r2SCAN+rVV10 run on Pm-3m YPt3(100) on I4/mmm CaO2(001) (remark: this method failed a lab check: work of separation) finished: ideal work of separation = 5.01 J m⁻²
r2SCAN+rVV10 run on C15H18ClNO (space group P-1) finished: average volume per atom = 8.8 A^3/atom
HSE06 run on RbCdPdF6 (space group Imma) finished: calculated minimum direct band gap = 3.10 eV
r2SCAN+rVV10 run on C10H8O6Zn (space group C2/c), (11-1) surface, ending in O (out of CO) over half a plane of H, half a plane of H, H, H, C (out of CO) and C finished: γ_surf = 0.26 J m⁻²
r2SCAN+rVV10 run on Ga2Cu2Te3S(20-1) (space group C2) finished: γ_surf = 0.57 J m⁻²
optPBE-vdW run on MgPb2STeSe (space group Cm) finished: average volume per atom = 28.4 A^3/atom
r2SCAN shifted to the HSE06 gap run on GaBi3Sb2O11 (space group Pc) finished: n(0) = 2.20, high-frequency dielectric constant = 4.86, refractive index n (λ = 589 nm) = 2.27, Δn (long-wavelength limit) = 0.008, birefringence at 589 nm = 0.010, Abbe number Vd = 27
r2SCAN run on double perovskite BiYBa2O6 (space group Fm-3m) finished: average net Bader charge per Ba atom = 1.60 e, average net Bader charge per Y atom = 2.21 e, average net Bader charge per Bi atom = 2.62 e, average net Bader charge per O atom = -1.34 e
r2SCAN+rVV10 with HSE06 band edges run on P-3m1 Ti2O(01-11)/I-42d CuBS2(110) stack (remark: this method failed a lab check: a barrier's change between two metals on one substrate) finished: electron barrier height = 1.08 eV, hole barrier height = 1.66 eV
r2SCAN+SOC run on ZnCdMg2Se4 (space group I-42m), p-type transport finished: Seebeck coefficient S at T = 900 K and doping concentration 1e+18 cm⁻³ = 722 μV/K, Seebeck coefficient S at T = 900 K and doping concentration 1e+19 cm⁻³ = 524 μV/K, Seebeck coefficient S at T = 900 K and doping concentration 1e+20 cm⁻³ = 329 μV/K, Seebeck coefficient S at T = 900 K and doping concentration 1e+21 cm⁻³ = 156 μV/K
r2SCAN run on Heusler SnMnNi2 finished: shear modulus G = 46 GPa, Young's modulus = 126 GPa
r2SCAN+D4 run on terbium monobromide (TbBr) (space group R-3m) finished: ρ_calc = 6.43 g cm⁻³, E_hull (compound itself excluded from the hull) = 12 meV atom⁻¹